Simulation summary

## Hf2Si2N2O5 glass, Hf-site Ti, mean value for the sites sampled
HSE results
remark: this method missed its lab check in oxides; a learned potential made the glass
-2 → -1 charge transition level above the valence band top, atoms fixed in the relaxed structure of charge state -2: 2.72 eV
E_c − E_vert(-2→-1): 1.74 eV

## AuCuSn (#44)
HSE results
calculated energy band gap: 0.00 eV

## Ta2SiO7 (#3)
r2SCAN+rVV10 results
enthalpy of formation: -3.09 eV per atom

## Ge4SeS3 (P-1), at 300 K
r2SCAN+rVV10 results
cubic-to-harmonic force ratio in percent at classical thermal displacements: 19
four-phonon scattering as a percentage of all scattering of heat-carrying phonons: 9
percentage of lattice thermal conductivity from wave-like tunnelling: 4